Calculated properties

CaY2Zn (space group P4/mmm) was studied in DFT (r2SCAN), where its first-neighbor distance r(Y–Zn) equals 3.06 Å and its minimum Ca–Ca interatomic distance equals 3.62 Å.
AgIBr (space group P1̄, no. 2) was studied in r²SCAN+rVV10, where its first-neighbor distance r(Ag–Br) equals 2.75 Å and its minimum I–I interatomic distance equals 2.78 Å.
MgGeP2 (space group P-4m2) was studied in DFT (r2SCAN), where its first-neighbor distance r(Ge–P) equals 2.36 Å and its first-neighbor distance r(Mg–P) equals 2.50 Å.
Within DFT (r2SCAN), Ca₃Pt₂P₃ (space group Cmcm, no. 63) is found to have a minimum P–P interatomic distance of 2.23 Å, a first-neighbor distance r(Pt–P) of 2.36 Å and a first-neighbor distance r(Ca–P) of 2.91 Å.
Within DFT (r2SCAN), Ru₂CuZn₉ (space group P4/mmm, no. 123) is found to have a first-neighbor distance r(Cu–Zn) of 2.63 Å, a first-neighbor distance r(Ru–Zn) of 2.63 Å and a minimum Zn–Zn interatomic distance of 2.63 Å.
Within DFT (r2SCAN), Y₃Mg₃Ir₂Ag (space group P6̄2m, no. 189) is found to have a first-neighbor distance r(Mg–Ag) of 2.75 Å, a first-neighbor distance r(Mg–Ir) of 2.81 Å and a first-neighbor distance r(Y–Ir) of 3.00 Å.
K2LiCrBr6 (space group P-3m1) was studied in r²SCAN+U+rVV10, where its first-neighbor distance r(Cr–Br) equals 2.52 Å, its first-neighbor distance r(Li–Br) equals 2.65 Å and its first-neighbor distance r(K–Br) equals 3.49 Å.
CsK₂PdF₆ (space group P2₁/c, no. 14) was studied in DFT (r2SCAN), where its first-neighbor distance r(Pd–F) equals 1.95 Å, its first-neighbor distance r(K–F) equals 2.55 Å and its first-neighbor distance r(Cs–F) equals 2.81 Å.